Crystal  Symmetry  Case  Method  Remark  Result
Na3AlCr2Se6  C2/m  -  r2SCAN meta-GGA  -  electron DOS mass m$_{de}$ 2.3 mₑ; electron effective density of states (Nc) at 300 K 8.9e+19 cm⁻³; CB1–CB2 separation within the CBM spin channel 0.09 eV; energy offset to the CBM of the other spin channel 0.49 eV; effective mass (holes) 1.2 mₑ; valence-band density-of-states effective mass 1.6 mₑ
Cu$_2$MnSnTe$_3$S  Cm  -  r2SCAN+rVV10  without LO-TO splitting  highest optical phonon frequency at Γ 297 cm⁻¹
CsBiO$_2$  C2/c  electrons in the conduction band  r2SCAN + SOC  -  (PF/τ)_max (300 K, abs(S) ≥ 100 μV/K) 9.8 ×10¹⁰ W/(m K² s)
Tutton salt Tl$_2$Cu(SO$_4$)$_2$·6H$_2$O  -  -  r2SCAN+U  -  spin splitting between the valence band edges 0.11 eV; spin splitting between the conduction band edges 2.43 eV